DFT results

* hexagonal TiMoS2Te2 (space group P-6m2, hexagonal), neutral tellurium-on-titanium antisite, 24-atom cell, from the pure elements: MACE-MPA-0 (machine-learned potential) (remark: doubtful: it includes the strain energy of another functional's geometry) E_f 4.15 eV
* trigonal Ba3CdTa2O9 (space group P-3m1, trigonal), tantalum-on-cadmium antisite: r2SCAN with HSE06 band edges (remark: further charges may be stable) zero-phonon line (ZPL) for hole capture at q = +2 4.39 eV, Franck–Condon shift for hole capture at charge +2 0.97 eV, mean phonon energy ħω for hole capture at q = +2 75 meV, S (Huang–Rhys, lower bound) for h⁺ capture at q = +2 13.0, ΔEb (classical, nonradiative hole capture, q = +2) 3.02 eV, photoluminescence peak energy for radiative recombination of a valence-band hole with the defect in charge state +2 3.42 eV
* rhombohedral In3Al5As3Sb5 (space group R3m, rhombohedral): r2SCAN volumetric mass density 4.700 g/cm^3, mean nearest-neighbour distance 2.609 Å, unit-cell edge length a 4.341 Å, c-axis lattice parameter 85.27 Å, In-site bond length averaged over the 4 nearest neighbours 2.727 Å
* TiRuPtAl (space group I-4m2): SOGGA11 atomic volume 14.6 Å³ per atom
* rhombohedral CdB2GeO6 (space group R-3, rhombohedral): HSE06 theoretical minimum vertical band gap 5.762 eV
* hexagonal Y2Mn12GaGe11 (space group P6mm, hexagonal): r2SCAN n(Ga 4p) per atom summed over filled states 2.3, occupied Ga 4p band center relative to the Fermi level -2.96 eV, n(Ge 4s) per atom summed over filled states 1.4, occupied Ge 4s band center relative to the Fermi level -8.93 eV, n(Ge 4p) per atom summed over filled states 3.0, occupied Ge 4p band center relative to the Fermi level -3.46 eV
* Sc4Nb2C3O3 (space group P-3m1): r2SCAN volumetric mass density 5.47 g/cm^3, ΔE vs. competing phases 70 meV atom⁻¹, cohesion energy 7.04 eV/atom, density of states at the Fermi level 0.23 per eV per atom
* low-temperature tetragonal (LTT) Nd2NiO4, at 300 K: r2SCAN+U lattice thermal conductivity (κl) along [100] 3.4 W/m-K, lattice thermal conductivity κl in the b direction 3.4 W/m-K, lattice thermal conductivity along the c axis 3.6 W/m-K